Simulation summary

Q: What does MACE-MPA-0 (machine-learned potential) give for CaO2SZr in P4/mmm, tetragonal?
A: The volume of the conventional unit cell (5 atoms) is 88.55 Å³.

Task: estimate the rev-vdW-DF2 result for S4Te2Zr3 in P-3m1, trigonal.
Answer: volume of the conventional unit cell 224.0 Å³ and number of formula units Z 1

Task: estimate the DFT (PBEsol) result for AsB2Na6P3 in R3, rhombohedral.
Answer: volume of the conventional unit cell (hexagonal axes) 814.8 Å³ and number of atoms in the cell 36

Q: What does r2SCAN meta-GGA give for thallium tungsten oxide (Tl4WO5) in I-4, tetragonal?
A: The volume of the conventional unit cell is 453.0 Å³, the number of atoms in the cell is 20 and the volume per atom is 22.65 Å³.

Q: What does optB88-vdW give for intermetallic Mn2FeNi in P4/mmm, tetragonal?
A: The volume of the conventional unit cell is 46.97 Å³, the number of formula units Z is 1 and the volume per atom is 11.74 Å³.

Task: estimate the HISS result for actinium lutetium selenide (AcLuSe3) in Cmcm, orthorhombic.
Answer: volume of the conventional unit cell (20 atoms) 558.8 Å³

Q: What does r²SCAN+rVV10 give for Cu2HgSiTe4 in Pmn2_1, orthorhombic?
A: The volume of the conventional unit cell is 440.6 Å³ and the number of formula units Z is 2.

Q: What does TM give for AlBaGaPo4 in I222, orthorhombic?
A: The volume of the conventional unit cell is 510.1 Å³, the number of formula units Z is 2 and the volume per atom is 36.43 Å³.

Task: estimate the r2SCAN meta-GGA result for scandium manganese germanide (ScMn2Ge2) in I4/mmm, tetragonal.
Answer: volume of the conventional unit cell (10 atoms) 166.0 Å³

Q: What does DFT (PBE) give for Al3Ba3Ge2H3Si in R3, rhombohedral?
A: The volume of the conventional unit cell (hexagonal axes, Z = 3) is 776.1 Å³ and the volume per atom is 21.56 Å³.

Task: estimate the DFT (PBE) result for Hg5STe4 in I4/mmm, tetragonal.
Answer: volume of the conventional unit cell 557.6 Å³ and number of formula units Z 2

Q: What does SevenNet-l3i5 (machine-learned potential) give for copper scandium gallium oxide (Cu2ScGaO4) in P-3m1, trigonal?
A: The volume of the conventional unit cell (8 atoms) is 97.46 Å³.

Q: What does MACE-MPA-0 (machine-learned potential) give for sodium thioarsenate in I-43m, cubic?
A: The volume of the conventional unit cell (16 atoms) is 360.1 Å³.

Task: estimate the r2SCAN meta-GGA result for hafnium tantalum boride (Hf2TaB6) in P6/mmm, hexagonal.
Answer: volume of the conventional unit cell 86.40 Å³ and number of formula units Z 1

Q: What does DFT (PBEsol) give for vanadium nitride in I4_1md, tetragonal?
A: The volume of the conventional unit cell is 66.67 Å³ and the number of formula units Z is 4.

Q: What does HSE06 hybrid DFT give for zirconium telluride (Zr2Te) in P6_3/mmc, hexagonal?
A: The volume of the conventional unit cell is 144.8 Å³, the number of atoms in the cell is 6 and the volume per atom is 24.13 Å³.

Q: What does DFT-LDA give for B11 AuTi?
A: The volume of the conventional unit cell (4 atoms) is 64.20 Å³.

Task: estimate the r2SCAN meta-GGA result for In2TaO5 in P-1.
Answer: volume of the conventional unit cell 427.8 Å³ and number of atoms in the cell 32

Task: estimate the r2SCAN meta-GGA result for magnesium gallium aluminum fluoride (MgGaAlF6) in P312, trigonal.
Answer: volume of the conventional unit cell (9 atoms) 126.8 Å³

Task: estimate the vdW-DF3-opt1 result for nickel diselenide in P-3m1, trigonal.
Answer: volume of the conventional unit cell 52.37 Å³ and number of atoms in the cell 3

Q: What does MS2 give for copper bismuth fluoride (CuBiF4) in R-3m, rhombohedral?
A: The volume of the conventional unit cell (hexagonal axes) is 250.3 Å³ and the number of formula units Z is 3.

Q: What does r2SCAN meta-GGA give for lutetium zirconium oxide (Lu2ZrO5) in P1, triclinic?
A: The volume of the conventional unit cell (56 atoms) is 729.7 Å³.

Task: estimate the DFT-LDA result for lead tin oxide (PbSn2O3) in Pmmn, orthorhombic.
Answer: volume of the conventional unit cell 209.1 Å³, number of formula units Z 2 and volume per atom 17.43 Å³

Q: What does HSE06 hybrid DFT give for zirconium vanadium oxide (ZrV4O12) in C2, monoclinic?
A: The volume of the conventional unit cell (34 atoms) is 517.8 Å³.